First-principles data

Crystal; Space group; Functional; Result
Co2KSe3; P21/m; r²SCAN; "Vzz(K) -1.51 ×10²¹ V/m²; EFG asymmetry (K) 0.75; abs(CQ) for K 2.21 MHz; frequency of the uppermost K NQR line 1.20 MHz"
Cl4Tl2V; I4/mmm; r2SCAN+U+rVV10; "Vzz(Tl) -3.43 ×10²¹ V/m²; EFG asymmetry (Tl) 0.00; Vzz(V) -1.04 ×10²¹ V/m²; EFG asymmetry (V) 0.00; abs(CQ) for V 1.30 MHz; frequency of the uppermost V NQR line 0.279 MHz"